DFT results

RbDyGeBr₆ in #149 was studied in r²SCAN+rVV10, where its electron density-of-states effective mass equals 2.0 m₀, its Nc at 300 K equals 7.1e+19 per cm³, its ΔE to next CB equals 0.30 eV, its effective hole mass equals 7.9 m₀, its density-of-states mass md* for holes equals 8.0 m₀ and its hole effective density of states (Nv) at 300 K equals 5.7e+20 per cm³.

Within DFT (r2SCAN), NaZnInF₄ in #11 is found to have an electron density-of-states effective mass of 1.0 m₀, a Nc at 300 K of 2.6e+19 per cm³, a ΔE to next CB of 1.31 eV, an effective hole mass of 3.4 m₀, a density-of-states mass md* for holes of 3.7 m₀ and a hole effective density of states (Nv) at 300 K of 1.8e+20 per cm³.

Within r²SCAN+U+rVV10, Sr3Fe2O5Br2 in I4/mmm is found to have an electron density-of-states effective mass of 32 m₀, a Nc at 300 K of 4.6e+21 per cm³, a separation between the lowest conduction band and the next one of the same spin of 0.00 eV, an effective hole mass of 1.0 m₀, a density-of-states mass md* for holes of 4.1 m₀ and a hole effective density of states (Nv) at 300 K of 2.1e+20 per cm³.

Na₄CePu₃S₈ in #166 was studied in DFT (r2SCAN), where its electron density-of-states effective mass equals 14 m₀, its Nc at 300 K equals 1.3e+21 per cm³, its separation between the lowest conduction band and the next one of the same spin equals 0.00 eV, its separation between the spin-up and spin-down conduction band minima equals 0.96 eV, its density-of-states mass md* for holes equals 15 m₀ and its hole effective density of states (Nv) at 300 K equals 1.4e+21 per cm³.

Within r²SCAN+rVV10, C24H16N8O12 in P-1 is found to have an electron density-of-states effective mass of 6.7 m₀, a Nc at 300 K of 4.3e+20 per cm³, a ΔE to next CB of 0.03 eV, a density-of-states mass md* for holes of 18 m₀, a hole effective density of states (Nv) at 300 K of 1.9e+21 per cm³ and an energy separation between the two highest valence bands of 0.63 eV.

SrCaTi₂O₆ in #26 was studied in DFT (r2SCAN), where its electron density-of-states effective mass equals 1.2 m₀, its Nc at 300 K equals 3.1e+19 per cm³, its ΔE to next CB equals 0.02 eV, its effective hole mass equals 3.0 m₀, its density-of-states mass md* for holes equals 7.3 m₀ and its hole effective density of states (Nv) at 300 K equals 4.9e+20 per cm³.

Within r²SCAN+rVV10, Tl₄HgCl₄ in #87 is found to have an electron density-of-states effective mass of 3.2 m₀, a Nc at 300 K of 1.4e+20 per cm³, a ΔE to next CB of 0.00 eV, an effective hole mass of 0.50 m₀, a density-of-states mass md* for holes of 0.78 m₀ and a hole effective density of states (Nv) at 300 K of 1.7e+19 per cm³.

Within DFT (r2SCAN), Nb₃AsP₆O₂₄ in #146 is found to have an electron density-of-states effective mass of 6.2 m₀, a Nc at 300 K of 3.9e+20 per cm³, a ΔE to next CB of 0.00 eV, an effective hole mass of 6.4 m₀, a density-of-states mass md* for holes of 11 m₀ and a hole effective density of states (Nv) at 300 K of 8.9e+20 per cm³.

Within r²SCAN+rVV10, C8N4S3 in P21/c is found to have an electron density-of-states effective mass of 4.4 m₀, a Nc at 300 K of 2.3e+20 per cm³, a ΔE to next CB of 0.00 eV, an effective hole mass of 3.0 m₀, a density-of-states mass md* for holes of 2.7 m₀ and a hole effective density of states (Nv) at 300 K of 1.1e+20 per cm³.

Ca2Fe3O8 in P-1 was studied in r²SCAN+U, where its electron density-of-states effective mass equals 4.3 m₀, its Nc at 300 K equals 2.2e+20 per cm³, its separation between the lowest conduction band and the next one of the same spin equals 0.14 eV, its effective hole mass equals 5.0 m₀, its density-of-states mass md* for holes equals 6.7 m₀ and its hole effective density of states (Nv) at 300 K equals 4.3e+20 per cm³.

Within r²SCAN+U, PdVF₆ in #2 is found to have an electron density-of-states effective mass of 5.1 m₀, a Nc at 300 K of 2.9e+20 per cm³, a separation between the lowest conduction band and the next one of the same spin of 0.13 eV, an effective hole mass of 6.3 m₀, a density-of-states mass md* for holes of 6.7 m₀ and a hole effective density of states (Nv) at 300 K of 4.4e+20 per cm³.

Within r²SCAN+rVV10, Ba₂SmInTe₅ in #36 is found to have an electron density-of-states effective mass of 0.30 m₀, a Nc at 300 K of 4.1e+18 per cm³, a ΔE to next CB of 0.34 eV, an effective hole mass of 0.76 m₀, a density-of-states mass md* for holes of 0.97 m₀ and a hole effective density of states (Nv) at 300 K of 2.4e+19 per cm³.

Within DFT (r2SCAN), Na₃Al(SO₄)₃ in #148 is found to have an electron density-of-states effective mass of 0.53 m₀, a Nc at 300 K of 9.8e+18 per cm³, a ΔE to next CB of 2.08 eV, an effective hole mass of 13 m₀, a density-of-states mass md* for holes of 16 m₀ and a hole effective density of states (Nv) at 300 K of 1.5e+21 per cm³.

La₃AgSnSe₇ in #173 was studied in r²SCAN+rVV10, where its electron density-of-states effective mass equals 1.5 m₀, its Nc at 300 K equals 4.4e+19 per cm³, its ΔE to next CB equals 0.34 eV, its effective hole mass equals 0.91 m₀, its density-of-states mass md* for holes equals 1.2 m₀ and its hole effective density of states (Nv) at 300 K equals 3.4e+19 per cm³.

Within r²SCAN+U, Ba₃Fe₂RhO₉ in #186 is found to have an electron density-of-states effective mass of 5.7 m₀, a Nc at 300 K of 3.4e+20 per cm³, a separation between the lowest conduction band and the next one of the same spin of 0.00 eV, a separation between the spin-up and spin-down conduction band minima of 2.32 eV, an effective hole mass of 5.1 m₀ and a density-of-states mass md* for holes of 5.1 m₀.

Within r²SCAN+U, Ca3V10O25 in P1 is found to have an electron density-of-states effective mass of 11 m₀, a Nc at 300 K of 9.3e+20 per cm³, a separation between the lowest conduction band and the next one of the same spin of 0.01 eV, a separation between the spin-up and spin-down conduction band minima of 0.37 eV, a density-of-states mass md* for holes of 8.6 m₀ and a hole effective density of states (Nv) at 300 K of 6.4e+20 per cm³.

Within DFT (r2SCAN), LaYS₃ in #11 is found to have an electron density-of-states effective mass of 0.50 m₀, a Nc at 300 K of 9e+18 per cm³, a ΔE to next CB of 0.15 eV, an effective hole mass of 0.83 m₀, a density-of-states mass md* for holes of 0.81 m₀ and a hole effective density of states (Nv) at 300 K of 1.8e+19 per cm³.

Within DFT (r2SCAN), Li4GeIrO6 in C2 is found to have an electron density-of-states effective mass of 19 m₀, a Nc at 300 K of 2.1e+21 per cm³, a separation between the lowest conduction band and the next one of the same spin of 2.83 eV, an effective hole mass of 3.5 m₀, a density-of-states mass md* for holes of 3.4 m₀ and a hole effective density of states (Nv) at 300 K of 1.6e+20 per cm³.

Ca2In2S5 in P-3m1 was studied in r²SCAN+rVV10, where its electron density-of-states effective mass equals 0.25 m₀, its Nc at 300 K equals 3.1e+18 per cm³, its ΔE to next CB equals 0.57 eV, its effective hole mass equals 1.3 m₀, its density-of-states mass md* for holes equals 2.8 m₀ and its hole effective density of states (Nv) at 300 K equals 1.2e+20 per cm³.

Within r²SCAN+rVV10, NaICl₃ in #12 is found to have an electron density-of-states effective mass of 3.3 m₀, a Nc at 300 K of 1.5e+20 per cm³, a ΔE to next CB of 1.30 eV, an effective hole mass of 7.6 m₀, a density-of-states mass md* for holes of 11 m₀ and a hole effective density of states (Nv) at 300 K of 9.6e+20 per cm³.

Within DFT (r2SCAN), Cs₃Tl(SO₄)₂ in #164 is found to have an electron density-of-states effective mass of 0.60 m₀, a Nc at 300 K of 1.2e+19 per cm³, a ΔE to next CB of 0.53 eV, an effective hole mass of 5.7 m₀, a density-of-states mass md* for holes of 7.1 m₀ and a hole effective density of states (Nv) at 300 K of 4.7e+20 per cm³.

Na₃PrNd₂Te₆ in #12 was studied in r²SCAN+rVV10, where its electron density-of-states effective mass equals 1.1 m₀, its Nc at 300 K equals 3.1e+19 per cm³, its ΔE to next CB equals 0.28 eV, its effective hole mass equals 0.70 m₀, its density-of-states mass md* for holes equals 1.3 m₀ and its hole effective density of states (Nv) at 300 K equals 3.9e+19 per cm³.

Within r²SCAN+rVV10, PbTe in #194 is found to have an electron density-of-states effective mass of 4.7 m₀, a Nc at 300 K of 2.5e+20 per cm³, a ΔE to next CB of 0.00 eV, an effective hole mass of 0.27 m₀, a density-of-states mass md* for holes of 0.76 m₀ and a hole effective density of states (Nv) at 300 K of 1.6e+19 per cm³. In the lab, PbTe (halite, Fm-3m) shows a hole mass of 0.14 m_e (density-of-states).

C₄H₆O₂N₂ in #14 was studied in r²SCAN+rVV10, where its electron density-of-states effective mass equals 4.3 m₀, its Nc at 300 K equals 2.3e+20 per cm³, its ΔE to next CB equals 0.00 eV, its effective hole mass equals 1.7 m₀, its density-of-states mass md* for holes equals 3.0 m₀ and its hole effective density of states (Nv) at 300 K equals 1.3e+20 per cm³.